Computed values

MgAu5In2 [I4/mmm] was studied in r2SCAN, where its interband ε2 (3 eV) equals 5.8 and its interband ε2 (5 eV) equals 3.8.
Within r2SCAN, DyAuGe [P6_3mc, #186] is found to have a formation energy of -0.93 eV/atom.
Within SG4, zirconium tin carbide MAX phase is found to have a density of states within about 0.2 eV of the Fermi level of 0.402 states/eV per atom.
A dilute Ba solute on Co's site in Co2B [I4/mcm] was studied in r2SCAN (remark: with a chemical potential of 0.0 eV for the replaced atom), where its heat of solution from its element equals 9.09 eV.
Within r2SCAN, RbHg(HF2)F4 [P-1, #2] is found to have an energy above hull of 0.0 meV/atom, a cohesive energy of 2.68 eV/atom, a density of 5.02 g/cm³ and a formation energy with spin-orbit coupling of -1.716 eV/atom.
Within r2SCAN, reidite (zirconium orthosilicate) [I4_1/a, #88] is found to have a rms displacement along one axis at 298 K (Zr) of 0.052 Å, a rms displacement along one axis at 298 K (Si) of 0.053 Å and a rms displacement along one axis at 298 K (O) of 0.065 Å.
Y2CuIn [Fm-3m] was studied in r2SCAN, where its absorption of a small sphere in water (400 to 700 nm) equals 17 μm²/μm³ and its absorption of a small sphere in water (700 to 1350 nm) equals 6.5 μm²/μm³.
Within r2SCAN, BaRuZn3 [Pm-3m, #221] is found to have a states at the Fermi level per eV per atom of its element (Ba 5d) of 0.57, a states at the Fermi level per eV per atom of its element (Ru 4d) of 0.33 and a states at the Fermi level per eV per atom of its element (Zn 3d) of 0.010.